First-principles data

scottyite (BaCu$_{2}$Si$_{2}$O$_{7}$) by r²SCAN shifted to the HSE06 gap => threshold energy for direct absorption of 1 per micrometer 4.24 eV, computed absorption onset relative to the band gap 0.00 eV, threshold energy for direct absorption of 10 per micrometer 4.27 eV, direct absorption coefficient at 589 nm 0.00 per μm, theoretical maximum power conversion efficiency of a 0.5 μm thick solar cell from direct absorption 0.0 %
AgSn2(PO4)3 (R-3c), electrons by r²SCAN + spin-orbit coupling => thermopower at 900 K for a doping level of 1e+18 cm⁻³ -525 μV K⁻¹, thermopower at 900 K for a doping level of 1e+19 cm⁻³ -328 μV K⁻¹, thermopower at 900 K for a doping level of 1e+20 cm⁻³ -149 μV K⁻¹
ScCuAgGa (F$\bar{4}$3m) by r2SCAN => Re ε$_{r}$ at 633 nm wavelength 2.6, imaginary part of the relative permittivity at 633 nm 24
CrPt$_{6}$Pb (P4/mmm) by OFR2 => magnetization M 0.4 μ_B/atom
ScTi2PtN (I4/mcm) by r2SCAN => elastic constant C$_{11}$ 329 GPa, elastic constant C$_{12}$ 109 GPa, elastic constant C$_{13}$ 129 GPa, elastic constant C$_{33}$ 308 GPa, elastic constant C$_{44}$ 96.7 GPa, elastic constant C$_{66}$ 109 GPa
BaB$_{2}$Se$_{4}$ (Cccm), B$_{Se}$, 8l site at (0.25, 0.89, 0), under the defect's most favorable growth conditions by r²SCAN+rVV10 with HSE06 band edges (remark: further charges may be stable) => formation energy (charge +1, Fermi level at VBM) 2.12 eV, formation energy (charge 0, Fermi level at VBM) 3.77 eV, formation energy (charge -1, Fermi level at VBM) 6.37 eV, formation energy (charge -2, Fermi level at VBM) 9.37 eV, formation energy (charge -3, Fermi level at VBM) 11.27 eV
Mg$_{2}$C$_{3}$ (magnesium sesquicarbide) (C2/m), ε_[001] = +2.4%, uniaxial by DD-RSH-CAM => computed band gap E$_{g}$ 2.4 eV
MgTi$_{2}$Ir$_{2}$CuAl$_{2}$ (P$\bar{4}$m2) by r2SCAN => formation energy from the elements -0.7 eV per atom